First-principles data

Ca3 Si4 Zn2 in #12 was studied in DFT-r2SCAN, where its interband ε2 (0.5 eV) equals 17, its interband ε2 (0.75 eV) equals 19, its interband ε2 (1 eV) equals 20, its interband ε2 (1.25 eV) equals 12, its interband ε2 (1.5 eV) equals 10 and its interband ε2 (2 eV) equals 12.

Within DFT-r2SCAN, As1 Cs2 Na1 O4 in #11 is found to have an elastic constant (C11) of 68.9 GPa, an elastic constant (C12) of 12.0 GPa, an elastic constant (C13) of 28.8 GPa, an elastic constant (C22) of 72.6 GPa, an elastic constant (C23) of 21.8 GPa and an elastic constant (C33) of 62.2 GPa.

Within DFT-r2SCAN, LaGaSe2 in Pm is found to have a lattice thermal conductivity along a at 300 K by the Boltzmann equation in r2SCAN of 3.04 W/(m K), a lattice thermal conductivity along b at 300 K by the Boltzmann equation in r2SCAN of 3.05 W/(m K), a lattice thermal conductivity along c at 300 K by the Boltzmann equation in r2SCAN of 3.56 W/(m K), a free path beyond which half of the heat is carried at 300 K by the Boltzmann equation in r2SCAN of 25.2 nm, a mean lattice thermal conductivity with one isotope of each element at 300 K by the Boltzmann equation in r2SCAN of 3.21 W/(m K) and a share of the heat-carrying phonons' scattering that is by four-phonon collisions at 300 K by the Boltzmann equation in r2SCAN of 5.8 %.

In1 Li1 O7 P2 in #4 was studied in DFT-r2SCAN, where its bulk modulus equals 61 GPa.

Within DFT-r2SCAN, LiSr4CeCd4As7 in R3m is found to have an electronic permittivity by r2SCAN of 11.42.

Within PBE0, Cr1 F24 V5 in #2 is found to have a volume of 14.6 Å³ per atom.

amorphous Si61Al39 oxynitride with 20% N was studied in r²SCAN with HSE06's shift (remark: a learned potential made the glass), where its calculated Tauc gap equals 5.76 eV and its refractive index at 633 nm equals 1.648.

C₂₀H₁₄N₂ in #4 was studied in r²SCAN+rVV10, where its energy above hull equals 195 meV/atom, its cohesive energy equals 5.42 eV/atom and its density equals 1.37 g/cm³.